With DFT-PBEsol, we obtain for Hg₃TiHf₂B₄ [P3̄m1] an atomic volume of 13.8 Å³ per atom.

With DFT-r2SCAN, we obtain for SmLiTe₂ [R3̄m] (remark: doubtful: the cell isn't fully relaxed) a formation energy of -1.44 eV per atom.

With r²SCAN+rVV10, we obtain for a film of bcc Nb(110) on trigonal Ti₆O(101̄0) a separation work of 3.96 J m⁻², a smallest cross-interface atomic separation of 2.46 Å and a contact potential difference V_CPD of 1.37 eV.

Calculations on Sc₅Te₂ [Cmcm] with DFT-r2SCAN (remark: metallic, and in good metals electrons carry most of the heat) yield a Pugh's ratio B/G of 2.14, a P-wave velocity VP of 4.80 km/s, a speed of sound (transverse waves) of 2.57 km/s, a Debye sound velocity vD of 2.88 km/s, a Debye temperature (ΘD) of 301 K and a glass limit of κ_lat of 0.68 W/m-K.

With r²SCAN+rVV10, we obtain for InGdBa₂Te₅ [Cmc2₁] a formation energy of -1.56 eV per atom.

Calculations on SnKTe₂ [I4/mcm] with SevenNet-l3i5 (machine-learned potential) yield a lowest zone-center optical phonon frequency (negative if imaginary) of -52.14 cm⁻¹.

With r²SCAN with HSE06 band edges, we obtain for ZrB₁₂ on top of InAs(001) (remark: this method failed its lab check) a Schottky barrier Φn of -0.46 eV and a Schottky barrier Φp of 0.71 eV.

With r²SCAN+U, we obtain for MoLaO₃ [Cmcm] a computed direct gap Eg^dir of 2.34 eV.